Computed values

Task: estimate the DFT (r2SCAN) result for chalcopyrite Ga0.5Al0.5P.
Answer: constant-volume heat capacity at 50 K 7.2 J/(mol K), constant-volume heat capacity at 100 K 18.8 J/(mol K), constant-volume heat capacity at 200 K 35.2 J/(mol K), constant-volume heat capacity at 298 K 42.0 J/(mol K), constant-volume heat capacity at 600 K 47.8 J/(mol K) and constant-volume heat capacity at 1000 K 49.0 J/(mol K)

Task: estimate the DFT (r2SCAN) result for ZrAu4Al3 (R-3m).
Answer: E_hull 71 meV per atom, E_coh per atom 4.23 eV/atom, DOS at the Fermi level 0.31 per eV per atom, band-structure Sommerfeld coefficient γ_band 5.76 mJ/(mol K²), mass density 11.6 g/cm^3 and formation energy per atom including spin-orbit coupling -0.488 eV/atom

Task: estimate the DFT (r2SCAN) result for Zr3Zn2Ga4 (#12).
Answer: E_hull 23 meV per atom, E_coh per atom 4.06 eV/atom, DOS at the Fermi level 0.26 per eV per atom, band-structure Sommerfeld coefficient γ_band 5.49 mJ/(mol K²) and mass density 7.34 g/cm^3

Task: estimate the PBEsol+DMFT result for VAl (Cmmm).
Answer: γ 3.654 mJ/(mol K²)

Task: estimate the DFT (r2SCAN) result for Mg4Ir2Au (#139).
Answer: E_hull 60 meV per atom, E_coh per atom 3.89 eV/atom, DOS at the Fermi level 0.28 per eV per atom, band-structure Sommerfeld coefficient γ_band 4.69 mJ/(mol K²), mass density 9.22 g/cm^3 and formation energy per atom including spin-orbit coupling -0.377 eV/atom

Task: estimate the DFT (r2SCAN) result for NaNiMnTe3 (P21/m).
Answer: E_hull 102 meV per atom, E_coh per atom 3.12 eV/atom, DOS at the Fermi level 0.42 per eV per atom, band-structure Sommerfeld coefficient γ_band 6.00 mJ/(mol K²), mass density 5.53 g/cm^3 and formation energy per atom including spin-orbit coupling -0.489 eV/atom

Task: estimate the PBEsol+DMFT result for TiBr2Cl (#38) (under biaxial strain of +1% in the (100) plane, other dimensions fixed).
Answer: γ 15.712 mJ/(mol K²)

Task: estimate the DFT (r2SCAN) result for CaCo6Ge6 (#71).
Answer: E_hull 67 meV per atom, E_coh per atom 4.28 eV/atom, DOS at the Fermi level 0.42 per eV per atom, band-structure Sommerfeld coefficient γ_band 13.0 mJ/(mol K²) and mass density 7.86 g/cm^3

Q: What does DFT (r2SCAN) give for ScMg2Ni (#139)?
A: The E_hull is 48 meV per atom, the E_coh per atom is 3.22 eV/atom, the DOS at the Fermi level is 0.61 per eV per atom, the band-structure Sommerfeld coefficient γ_band is 5.80 mJ/(mol K²) and the mass density is 3.36 g/cm^3.

Q: What does DFT (r2SCAN) give for VCoPt (#63)?
A: The E_hull is 117 meV per atom, the E_coh per atom is 5.36 eV/atom, the DOS at the Fermi level is 0.90 per eV per atom, the band-structure Sommerfeld coefficient γ_band is 6.36 mJ/(mol K²), the mass density is 12.81 g/cm^3 and the formation energy per atom including spin-orbit coupling is -0.333 eV/atom.

Q: What does DFT (r2SCAN) give for olivine-type calcium thiosilicate (Ca2SiS4)?
A: The vibrational entropy at 50 K is 15.4 J/(mol K), the vibrational entropy at 100 K is 55.3 J/(mol K), the vibrational entropy at 200 K is 131.6 J/(mol K), the vibrational entropy at 298 K is 189.0 J/(mol K), the vibrational entropy at 600 K is 301.7 J/(mol K) and the vibrational entropy at 1000 K is 389.2 J/(mol K).

Q: What does PBEsol+DMFT give for Sr2Rh4NiBi3 (P-4m2)?
A: The γ is 24.55 mJ/(mol K²).

Q: What does DFT (r2SCAN) give for KNaLaTaO5 (P4/nmm)?
A: The vibrational entropy at 50 K is 20.7 J/(mol K), the vibrational entropy at 100 K is 67.5 J/(mol K), the vibrational entropy at 200 K is 154.8 J/(mol K), the vibrational entropy at 298 K is 222.3 J/(mol K), the vibrational entropy at 600 K is 361.8 J/(mol K) and the vibrational entropy at 1000 K is 472.5 J/(mol K).

Task: estimate the DFT (r2SCAN) result for MgNbIr2 (P4/mmm).
Answer: E_hull 38 meV per atom, E_coh per atom 6.14 eV/atom, DOS at the Fermi level 0.68 per eV per atom, band-structure Sommerfeld coefficient γ_band 6.40 mJ/(mol K²), mass density 13.4 g/cm^3 and formation energy per atom including spin-orbit coupling -0.533 eV/atom

Q: What does DFT (r2SCAN) give for Ti3ZnAl2 (Cmmm)?
A: The E_hull is 0.0 meV per atom, the E_coh per atom is 4.17 eV/atom, the DOS at the Fermi level is 0.32 per eV per atom, the band-structure Sommerfeld coefficient γ_band is 4.56 mJ/(mol K²) and the mass density is 4.55 g/cm^3.

Q: What does DFT (r2SCAN) give for Mg2In (Pmmn)?
A: The E_hull is 9 meV per atom, the E_coh per atom is 2.06 eV/atom, the DOS at the Fermi level is 0.31 per eV per atom, the band-structure Sommerfeld coefficient γ_band is 2.19 mJ/(mol K²) and the mass density is 3.99 g/cm^3.

Task: estimate the DFT (r2SCAN) result for Cu2ZnGeTe2S2 (#42).
Answer: E_hull 87 meV per atom, E_coh per atom 3.28 eV/atom, DOS at the Fermi level 0.03 per eV per atom, band-structure Sommerfeld coefficient γ_band 0.56 mJ/(mol K²), mass density 5.36 g/cm^3 and formation energy per atom including spin-orbit coupling -0.328 eV/atom

Task: estimate the r²SCAN, harmonic result for CaBe2N2 (P4/mbm).
Answer: edge wavenumber ratio ν_high/ν_low for the first gap in the r2SCAN lattice vibration spectrum (1 in the absence of a gap) 1, phonon zero-point energy computed with the r2SCAN functional 98.5 meV per atom and DFT (r2SCAN) vibrational entropy at T = 298 K 69.0 J/(mol K)

Q: What does r²SCAN+rVV10 give for Ba2CeMg2Bi4 (#12)?
A: The E_hull is 10 meV per atom, the E_coh per atom is 3.44 eV/atom, the DOS at the Fermi level is 0.17 per eV per atom, the band-structure Sommerfeld coefficient γ_band is 3.69 mJ/(mol K²), the mass density is 6.92 g/cm^3 and the formation energy per atom including spin-orbit coupling is -0.916 eV/atom.

Task: estimate the DFT (r2SCAN) result for Rb2BaAcF8 (#119).
Answer: E_hull 81 meV per atom, E_coh per atom 4.67 eV/atom, DOS at the Fermi level 1.17 per eV per atom, band-structure Sommerfeld coefficient γ_band 33.1 mJ/(mol K²), mass density 4.63 g/cm^3 and formation energy per atom including spin-orbit coupling -3.495 eV/atom

Q: What does r²SCAN+rVV10 give for ordered LaSb0.2P0.8 (#12)?
A: The E_hull is 27 meV per atom, the E_coh per atom is 5.54 eV/atom, the DOS at the Fermi level is 0.05 per eV per atom, the band-structure Sommerfeld coefficient γ_band is 0.24 mJ/(mol K²), the mass density is 5.38 g/cm^3 and the formation energy per atom including spin-orbit coupling is -1.735 eV/atom.

Q: What does DFT (r2SCAN) give for LaIr2 (Fd-3m)?
A: The constant-volume heat capacity at 50 K is 37.5 J/(mol K), the constant-volume heat capacity at 100 K is 60.9 J/(mol K), the constant-volume heat capacity at 200 K is 70.8 J/(mol K), the constant-volume heat capacity at 298 K is 72.9 J/(mol K), the constant-volume heat capacity at 600 K is 74.4 J/(mol K) and the constant-volume heat capacity at 1000 K is 74.7 J/(mol K).

Q: What does a learned potential, harmonic, on a structure that the potential relaxed and DFT didn't give for scheelite-type lanthanum orthoarsenate (LaAsO4)?
A: The upper-to-lower edge frequency ratio of the lowest phonon band gap (machine-learning potential, 1 if no gap) is 1.07, the vibrational zero-point energy calculated with a machine learning force field is 72.3 meV per atom and the S_vib (298 K, MLIP) is 117.0 J/(mol K).

Task: estimate the PBEsol+DMFT result for Ni8Te (#139).
Answer: γ 66.114 mJ/(mol K²)